Within r2SCAN+rVV10, BaSb$_{2}$Yb$_{2}$ (P$\bar{3}$m1) is found to have an electrons per atom (filled shells, Ba 5p) of 6.0, a band centre from the Fermi level (filled shells, Ba 5p) of -14.43 eV, an electrons per atom (filled shells, Yb 5d) of 1.5, an electrons per atom (filled shells, Yb 4f) of 13.9 and an electrons per atom (filled shells, Sb 5s) of 1.5.

Cl$_{5}$GaU (C2/c) was studied in r2SCAN+U, where its electrons per atom (filled shells, Ga 4s) equals 1.9, its band centre from the valence band top (filled shells, Ga 4s) equals -2.68 eV, its electrons per atom (filled shells, Ga 4p) equals 0.7, its electrons per atom (filled shells, U 6d) equals 2.1, its electrons per atom (filled shells, U 5f) equals 2.8 and its band centre from the valence band top (filled shells, U 5f) equals -0.84 eV.

NiRuSn$_{4}$ (I4/mcm) was studied in DFT-r2SCAN, where its electrons per atom (filled shells, Ni 3d) equals 8.9, its band centre from the Fermi level (filled shells, Ni 3d) equals -1.71 eV, its electrons per atom (filled shells, Ru 4d) equals 7.6, its band centre from the Fermi level (filled shells, Ru 4d) equals -2.41 eV, its electrons per atom (filled shells, Sn 5s) equals 1.4 and its band centre from the Fermi level (filled shells, Sn 5s) equals -7.51 eV.

TbCu(SO4)(OH)3 (Pnma) was studied in r2SCAN+U, where its electrons per atom (filled shells, Tb 5d) equals 1.1, its band centre from the valence band top (filled shells, Tb 5d) equals -4.37 eV, its electrons per atom (filled shells, Cu 3d) equals 9.2, its band centre from the valence band top (filled shells, Cu 3d) equals -3.22 eV, its electrons per atom (filled shells, H 1s) equals 0.3 and its band centre from the valence band top (filled shells, H 1s) equals -6.25 eV.